Computed values

| Formula | Symmetry | Case | Method | Result |
|---|---|---|---|---|
| Sc2CoZn3 | R-3m | - | DFT (r2SCAN) | energy above hull 37 meV/atom; cohesive energy 3.20 eV/atom; states at Fermi level 0.53 per eV per atom; unenhanced Sommerfeld coefficient 7.44 mJ/(mol K²); density 6.06 g/cm³ |
| Ag2V2TiSe6 | P-31m | - | PBEsol+DMFT | electronic heat capacity coefficient γ 89.13 mJ/(mol K²) |
| Cr6Al2O | P-3m1 | - | PBEsol+DMFT | electronic heat capacity coefficient γ 34.056 mJ/(mol K²) |
| cadmium diarsenide (CdAs2) | I4_122 | - | r²SCAN+rVV10, harmonic, at constant volume | harmonic heat capacity at 298 K by r2SCAN 71.1 J/(mol K) |
| LaRhBr | R-3m | - | r²SCAN+rVV10 | energy above hull 32 meV/atom; cohesive energy 5.25 eV/atom; states at Fermi level 0.04 per eV per atom; unenhanced Sommerfeld coefficient 0.27 mJ/(mol K²); density 6.26 g/cm³ |
| RuZr | R-3m | - | PBEsol+DMFT | electronic heat capacity coefficient γ 1.318 mJ/(mol K²) |
| La4PTe2Se | P2/m | - | r²SCAN+rVV10 | energy above hull 0.0 meV/atom; cohesive energy 5.52 eV/atom; states at Fermi level 0.45 per eV per atom; unenhanced Sommerfeld coefficient 8.40 mJ/(mol K²); density 6.22 g/cm³; formation energy with spin-orbit coupling -1.996 eV/atom |
| Cs2AgCl3 | Pnma | - | r²SCAN+rVV10 | vibrational entropy (50 K) 64.8 J/(mol K); vibrational entropy (100 K) 138.6 J/(mol K); vibrational entropy (200 K) 231.6 J/(mol K); vibrational entropy (298 K) 289.2 J/(mol K); vibrational entropy (600 K) 392.4 J/(mol K); vibrational entropy (1000 K) 468.6 J/(mol K) |
| CaLaPt2P2 | P-3m1 | - | DFT (r2SCAN) | energy above hull 7 meV/atom; cohesive energy 5.44 eV/atom; states at Fermi level 0.19 per eV per atom; unenhanced Sommerfeld coefficient 2.64 mJ/(mol K²); density 8.51 g/cm³; formation energy with spin-orbit coupling -1.402 eV/atom |
| CaNiCuGe2 | I-4m2 | - | DFT (r2SCAN) | energy above hull 17 meV/atom; cohesive energy 4.15 eV/atom; states at Fermi level 0.49 per eV per atom; unenhanced Sommerfeld coefficient 5.85 mJ/(mol K²); density 6.09 g/cm³ |
| TaMo | P2_1/m | - | DFT (r2SCAN) | energy above hull 7 meV/atom; cohesive energy 6.98 eV/atom; states at Fermi level 0.53 per eV per atom; unenhanced Sommerfeld coefficient 2.48 mJ/(mol K²); density 13.78 g/cm³; formation energy with spin-orbit coupling -0.197 eV/atom |
| vanadium disulfide (VS2) | R3m | uniaxially strained by -3.6% along [1-100], zero transverse strain | PBEsol+DMFT | electronic heat capacity coefficient γ 10.248 mJ/(mol K²) |